First-principles data

When the (110) surface of Hf7ZrO16 in P1 (ending in 4 O over 2 O and 2 Hf, from the bulk band edges) is calculated with r2SCAN, the valence band maximum below the vacuum level is 6.32 eV.
We ran r2SCAN on RuCu3Zn4 in P4/mmm and found that its reflectance (λ = 450 nm) is 56 %, its reflectance (λ = 550 nm) is 59 %, its reflectance (λ = 633 nm) is 60 % and its reflectance (λ = 650 nm) is 60 %.
When Ag10InSn in C2/m is calculated with r2SCAN, the avg. NN distance at the Ag site (12 neighbors) is 2.949 Å.
When BaPdBi in P63/mmc is calculated with r2SCAN+rVV10, the DOS at EF with SOC is 0.91 per eV per atom.
When K2Pt3US6 in Fmmm is calculated with r2SCAN, the magnitude of ms(U) with SOC is 1.72 Bohr magnetons and the net μ_spin (SOC) is 1.89 μB per formula unit.
We ran r2SCAN on Co2NiGa2 in Cmcm and found that its B0 is 178 GPa.
We ran r2SCAN+rVV10 with HSE06 band edges on wurtz-stannite Cu2MgSiS4(010) deposited on monoclinic Ba2Bi2O5(100) and found that its valence band lineup (Cu2MgSiS4 measured from Ba2Bi2O5) is 1.92 eV and its conduction band lineup (Cu2MgSiS4 measured from Ba2Bi2O5) is 2.30 eV.
When stannite Cu2HgGeS4 in I-42m ((100)-plane biaxial strain: +2%, cell clamped out of plane) is calculated with r2SCAN, the energy difference ΔE with respect to the unstrained lattice is 7.715 meV per atom and the mean in-plane normal stress in the tension-positive convention is 2.967 GPa.